Simulation summary

- Ta2TiW3 (Cmmm): PBEsol bulk modulus 242 GPa